First-principles data

With DFT (PBEsol), we obtain for ScInAlGaN4 in P2/m a volume of the conventional unit cell of 83.12 Å³, a number of atoms in the cell of 8 and a volume per atom of 10.39 Å³.
Calculations on Li3BiMg2O6 in C2/m with r2SCAN meta-GGA yield a unit cell volume (Z = 2) of 238.6 Å³.
With DFT (PBE), we obtain for MgZn3Sn2Si2N8 in C2, No. 5 a volume of the unit cell of 390.7 Å³ and a number of atoms in the cell of 32.
With MACE-MPA-0 (machine-learned potential), we obtain for BaNa2S2 in P-3m1, No. 164 a unit cell volume of 138.6 Å³ and a number of formula units Z of 1.
With PET-OMat-S+D3(BJ) (machine-learned potential), we obtain for SbSc3Se6 in P2_1/m, No. 11 a conventional cell volume of 461.3 Å³ and a number of formula units Z of 2.
Calculations on calcium tin oxide in R3m, No. 160 with r2SCAN meta-GGA yield a unit-cell volume (hexagonal axes, 15 atoms) of 197.2 Å³.
With DFT (PBEsol), we obtain for Sn2SSe in P4/mmm, No. 123 a conventional cell volume (4 atoms) of 104.3 Å³ and a volume per atom of 26.07 Å³.
With r2SCAN-L, we obtain for Ti4Al in I4/m, No. 87 a unit cell volume of 167.5 Å³ and a number of formula units Z of 2.
With r2SCAN meta-GGA, we obtain for Lu2Rh5B4 in Fmmm, No. 69 a conventional cell volume (44 atoms) of 580.0 Å³ and a volume per atom of 13.18 Å³.
Calculations on SnSi2 in Imm2, No. 44 with PET-MAD-S 1.6 (machine-learned potential) yield a cell volume (12 atoms) of 296.0 Å³.
With PET-MAD-S 1.6 (machine-learned potential), we obtain for Li2ScTlS2Se2 in P1, No. 1 a unit-cell volume of 200.3 Å³ and a number of atoms in the cell of 8.
With r2SCAN meta-GGA, we obtain for potassium tribromide in R-3m, No. 166 a unit cell volume (hexagonal axes) of 563.9 Å³ and a number of atoms in the cell of 12.
With SevenNet-0 (machine-learned potential), we obtain for TiSi3O8 in C2 a volume of the conventional unit cell of 435.4 Å³ and a number of formula units Z of 2.
Calculations on Sr3GaP3 in Cmce with r2SCAN meta-GGA yield a volume of the conventional unit cell (Z = 8) of 1499 Å³ and a volume per atom of 26.77 Å³.
With r2SCAN+rVV10, we obtain for AgSbP2 in I-42d, No. 122 a volume of the conventional unit cell (Z = 4) of 382.6 Å³ and a volume per atom of 23.91 Å³.
Calculations on tetragonal Mo5Si3 in I4/mcm with BEEF-vdW yield a unit cell volume of 461.4 Å³, a number of atoms in the cell of 32 and a volume per atom of 14.42 Å³.
Calculations on 4H-tin(IV) sulfide with CHGNet 0.3.0+D3(BJ) (machine-learned potential) yield a cell volume V (6 atoms) of 134.9 Å³.
Calculations on MgZn3Si4O12 in C2, No. 5 with rigid-ion Morse (force field) yield a unit cell volume of 443.5 Å³ and a number of formula units Z of 2.
Calculations on CdSn3Cu2O6 in P4mm, No. 99 with rev-vdW-DF2 yield a cell volume V of 180.7 Å³ and a number of atoms in the cell of 12.
With MACE-MPA-0 (machine-learned potential), we obtain for CdSc2S4 in Ama2, No. 40 a unit cell volume (28 atoms) of 643.6 Å³ and a volume per atom of 22.99 Å³.
Calculations on NbPt2Ni in I4/mmm, No. 139 with PET-OMat-S (machine-learned potential) yield a conventional cell volume (Z = 2) of 118.7 Å³.
Calculations on CaIr2O6 in P-31m, No. 162 with r2SCAN meta-GGA yield a unit-cell volume (Z = 1) of 117.1 Å³ and a volume per atom of 13.01 Å³.
With r2SCAN+D4, we obtain for AgNO3·H2O in C2 a unit cell volume (Z = 4) of 359.7 Å³.
Calculations on BaAgGa2 in Cmcm, No. 63 with HSE12s yield a conventional cell volume (Z = 4) of 412.9 Å³ and a volume per atom of 25.80 Å³.
With r2SCAN meta-GGA, we obtain for Rb2Ag2HfSe4 in C222 a cell volume of 545.7 Å³, a number of formula units Z of 2 and a volume per atom of 30.32 Å³.
Calculations on Pb2CdS3 in Pnma with r2SCAN+rVV10 yield a cell volume (Z = 4) of 611.8 Å³ and a volume per atom of 25.49 Å³.
With DFT (PBEsol), we obtain for Ga2Al2Te5Se in P1, No. 1 a unit cell volume of 301.6 Å³, a number of formula units Z of 1 and a volume per atom of 30.16 Å³.
With r2SCAN+rVV10, we obtain for Cs2TlCd2Br7 in I4/mmm, No. 139 a unit cell volume of 838.8 Å³, a number of atoms in the cell of 24 and a volume per atom of 34.95 Å³.
Calculations on ZnSnN2 in R3m with MACE-MPA-0+D3(BJ) (machine-learned potential) yield a unit cell volume (hexagonal axes) of 165.2 Å³ and a number of formula units Z of 3.
With DFT (PBEsol), we obtain for In3Ga2AlN6 in P3m1, No. 156 a volume of the unit cell (Z = 1) of 158.8 Å³.
With r2SCAN+U, we obtain for LiTi2F6 in F222 a conventional cell volume of 1014 Å³ and a number of formula units Z of 8.
With HSE06 hybrid DFT, we obtain for Hf3ScTi4P4 in I4mm, No. 107 a cell volume of 384.4 Å³ and a number of atoms in the cell of 24.